DFT results

compound; space group; system; functional; remark; formation energy [eV/atom]
Mg₀.₉₃₈Sn₀.₀₆₂O; Fm3̄m; random mixed crystal; r²SCAN; -; -2.8
K₂NaCo(CN)₆; P2₁/c; -; r²SCAN; -; -0.2
CaThN₂; R3̄m; -; r²SCAN; -; -1.6
Ta2NiRh2; Cmc21; -; r²SCAN; -; -0.4
K₂InI₅; C2; -; PET-MAD-S 1.6 (machine-learned potential); -; -1.3
U₂RuPt₃Si₄; P4̄m2; -; r²SCAN; -; -1.0
CrVO4-type InPO4; Cmcm; -; SevenNet-l3i5 (machine-learned potential); doubtful: it relaxed to a cell whose proportions differ from the given one's by over 8%; -2.0
Eu₃In₂P₄; Pnnm; -; BLYP; -; -0.9
La₅Ru₃Ge₂; I2₁3; -; r²SCAN; -; -0.6
Ca3Nb4O12F2; R-3m; -; r²SCAN; -; -3.2
CaZn₂Al₂; I4/mmm; -; r2SCAN+rVV10; -; -0.3
Ba2AgZn4Ge3; P-4m2; -; r²SCAN; -; -0.4
HgPuO4; P21/c; -; r²SCAN; -; -1.9
ZnAlBiS; R3m; -; LDA; doubtful: it includes the strain energy of another functional's geometry; -0.3
ScCoNiB2; I-4m2; -; r²SCAN; -; -0.6
Ba₄AgAu₃; Pmm2; -; r²SCAN; -; -0.7